| crystal | space group | system | method | log₁₀ D$_{tr}$ of F in the defect-free crystal at 800 K (uMLIP-MD, value or upper bound) [cm²/s] | universal-MLIP MD log₁₀(σ) for F ion conduction in the defect-free lattice at T = 800 K (value or upper bound) [S/cm] | universal-potential MD activation energy Q for fluorine diffusion in the ideal crystal [eV] |
|---|---|---|---|---|---|---|
| NaTlF4 | P4/mmm | element: F, temperature: 800, vacancies: 0 | PET-MAD, by classical dynamics | -5.16 | 0.35 | 0.30 |